Calculated properties

| Compound | Space group | System | Functional | HSE06-D4 adsorption energy of CO [eV] |
|---|---|---|---|---|
| Cs2ZrSnTe4 | P2/c, monoclinic | (10-1) slab, slab: large | the study of adsorption in HSE06+D4 (starting from r2SCAN+rVV10's structures) | -0.84 |
| ordered Ge0.5Si0.5O2 | I-4, tetragonal | (100) slab | the study of adsorption in HSE06+D4 (starting from r2SCAN's structures) | -0.27 |